At the r2SCAN meta-GGA level, otavite (CdCO3) (space group R-3c) (under 3 GPa) shows a change in volume of -2.789 %.
At the HSE06 hybrid DFT level, chalcopyrite GaAgSe2 (under 1 GPa) shows a change in volume of -1.731 %.
At the HSE06+D3 level, MoCl6 (space group P-31m) (under 2 GPa) shows a change in volume of -14.69 %.
According to DFT (PBEsol), Co2CeBaO6 (space group P4/mmm) (under 2 GPa) has a change in volume of -1.594 %.